Simulation summary

rhombohedral lead molybdenum sulfide (PbMo₆S₈) [R3̄] / DFT (r2SCAN) / density 5.98 g/cm³ / energy above competing phases -14 meV/atom / cohesive energy 4.81 eV/atom / states at Fermi level 0.50 per eV per atom; vs experimental value: density 6.18 g/cm³ (Chevrel)
hcp Mg [P63/mmc] / DFT (PBEsol) / density 1.793 g/cm³ / mean distance to the nearest neighbour 3.169 Å / lattice constant a 3.170 Å / lattice constant c 5.174 Å / mean distance from the Mg site to its 12 nearest neighbours 3.169 Å; vs experimental value: density 1.738 g/cm³ (near STP), a = 3.21, c = 5.21 Å (hcp, 298 K)
tetragonal Nb-Zn compound NbZn [P4/mmm] / DFT (r2SCAN) / density 8.28 g/cm³ / energy above competing phases 67 meV/atom / cohesive energy 4.07 eV/atom / states at Fermi level 0.43 per eV per atom
tetragonal cesium lithium chloride (CsLiCl₂) [P4̄m2] / r2SCAN+rVV10 / density 3.24 g/cm³ / energy above competing phases 25 meV/atom / cohesive energy 3.47 eV/atom
cubic barium rhodium silicide (BaRhSi) [P2₁3] / optB86b-vdW / density 6.17 g/cm³ / states at Fermi level 0.859 per eV per atom
CdGeN2 [Pna21] / r2SCAN+D4 / density 6.80 g/cm³ / energy above competing phases -26 meV/atom
KSi2O3N [P21] / DFT (r2SCAN) / density 2.54 g/cm³ / energy above competing phases -6 meV/atom / cohesive energy 5.77 eV/atom
Mg4FeO5 [P-1] / r2SCAN+U / density 4.08 g/cm³ / energy above competing phases 10 meV/atom
triclinic iron zirconium fluoride (FeZrF₆) [P1̄] / r2SCAN+U / density 3.49 g/cm³ / energy above competing phases 20 meV/atom
orthorhombic Ba-Sr-Ca-Sn compound BaSrCa₂Sn₂ [Pmn2₁] / DFT (PBE) / density 4.07 g/cm³ / cohesive energy 2.96 eV/atom
Mn3Pd7O20 [P2/m] / r2SCAN+U / density 6.11 g/cm³ / energy above competing phases 39 meV/atom
orthorhombic Ca(OH)₂ [Pmn2₁] / r2SCAN+D3 / density 2.40 g/cm³ / energy above competing phases 34 meV/atom; vs experimental value: Ca(OH)2 (portlandite, P-3m1): density 2.23 g/cm³ (given as specific gravity)
hexagonal Lu-Pd-Al compound LuPdAl [P6₃/mmc] / DFT (r2SCAN) / density 9.03 g/cm³ / energy above competing phases 94 meV/atom / cohesive energy 4.83 eV/atom / states at Fermi level 0.46 per eV per atom
triclinic ScB₂CO₆ [P1] / DFT (r2SCAN) / density 2.67 g/cm³ / energy above competing phases 125 meV/atom / cohesive energy 6.57 eV/atom
U(BO3)2 [C2/m] / r2SCAN+rVV10 / density 4.79 g/cm³ / cohesive energy 6.70 eV/atom; vs experimental value: U(BO3)2 (C2/c): density 5.1 g/cm³ (calculated from X-ray cell, X-ray diffraction)
Sb3O4Cl [P4/mmm] / DFT (r2SCAN) / density 6.02 g/cm³ / cohesive energy 3.74 eV/atom
cubic Sc-Ru-Ga compound Sc₂RuGa [Fm3̄m] / DFT (PBE) / density 6.14 g/cm³ / energy above competing phases 61 meV/atom / cohesive energy 4.99 eV/atom / states at Fermi level 0.52 per eV per atom
cubic cesium potassium antimonide (Cs₂KSb) [F4̄3m] / r2SCAN+rVV10 / density 4.10 g/cm³ / energy above competing phases 9 meV/atom / cohesive energy 1.89 eV/atom
hexagonal magnesium tungsten nitride (MgWN₂) [P6₃/mmc] / DFT (r2SCAN) / density 10.13 g/cm³ / energy above competing phases -198 meV/atom / cohesive energy 5.89 eV/atom
cubic perovskite RbPaO₃ / DFT (r2SCAN) / density 7.19 g/cm³ / cohesive energy 6.49 eV/atom
rhombohedral barium strontium mercury oxide (BaSrHg₂O₄) [R3̄m] / DFT (r2SCAN) / density 6.52 g/cm³ / energy above competing phases 14 meV/atom / cohesive energy 3.82 eV/atom
antifluorite Na₂S, +1.5% equibiaxial strain in (110) / DFT (PBEsol) / density 1.853 g/cm³ / mean distance to the nearest neighbour 2.816 Å / shortest distance from S to its first shell of neighbours 2.816 Å / longest distance from S to its first shell of neighbours 2.849 Å / strain normal to the (110) plane -0.963 %; vs experimental value: unstrained Na2S (Fm-3m): density 1.86 g/cm³ (298 K)
Ba2ScInO5 [P4/nmm] / DFT (r2SCAN) / density 5.92 g/cm³ / energy above competing phases 32 meV/atom / cohesive energy 5.60 eV/atom
tetragonal Rb₂BaSnPo₄ [I4̄2m] / r2SCAN+rVV10 / density 6.34 g/cm³ / energy above competing phases 14 meV/atom / cohesive energy 3.11 eV/atom